Computed values

wurtzite AlN, complex of an O-on-N substitution and a native N interstitial by HSE06 (remark: O_N–N_i(+2) is lower with its parts further apart; the host may rearrange around O_N–N_i(+2)) -> pair binding energy for (O(N)-N(i))^{2+} from O(N)^{+} + N(i)^{+} (energy released on pairing) -1.19 eV
AgBe2GaTe4 in I-4, interstitial H by r²SCAN, against HSE06's band edges -> donor depth below Ec 0.71 eV, acceptor ionization energy ΔEA from the valence band edge 0.81 eV, deepest defect level measured from the nearest band edge 0.71 eV, ΔE_form(H_i, q = +1) at the VBM 1.22 eV
YPdSn in Pnma by r2SCAN -> color coordinate L* 72, CIELAB a* (+ red, − green) 4, CIELAB b* 6, metric chroma C*ab 7
Fe2NiAl in F-43m by r2SCAN -> magnetic moment on the nickel atom 0.59 μ_B, magnetic moment on the aluminum atom -0.08 μ_B
cubic Cr(110) deposited on cubic InAs(110) by r²SCAN+rVV10 -> closest atomic contact across the interface 2.48 angstrom, interface dipole 0.32 eV
ZrFeRhGa in F-43m, +1.5% biaxial strain in the (001) plane, other dimensions held by r2SCAN -> softest optical mode frequency at q = 0 (negative if unstable) 175.7 cm⁻¹
Ho2Fe2O7 in Fd-3m by r²SCAN+U -> color coordinate L* 47, CIELAB a* (+ red, − green) 3, CIELAB b* -17, metric chroma C*ab 18
CaAu2AgZn2 in P-3m1 by SevenNet-l3i5 (machine-learned potential) (remark: without LO-TO splitting) -> top zone-centre optical mode 179 cm⁻¹
BaAgCoF6 in P1 by HSE06 -> largest magnitude of the magnetisation integrated over one Co-centred atomic sphere 3.17 μ_B, largest magnitude of the magnetisation integrated over one F-centred atomic sphere 0.14 μ_B
Sc2Cu2Zn in P4/mbm by r2SCAN -> ΔHf -0.27 eV/atom
TlSmS2 in R-3m by r²SCAN+rVV10 -> average net Bader charge per Tl atom 0.61 e, average net Bader charge per Sm atom 1.93 e, average net Bader charge per S atom -1.27 e
La2Pt2Te in P4/mbm by r²SCAN+rVV10 -> G-modulus 23.1 GPa, elastic modulus 63.8 GPa, Poisson's ratio σ 0.38, ρ_calc 10.6 g/cm³, incompressibility K 88.7 GPa, universal anisotropy 1.7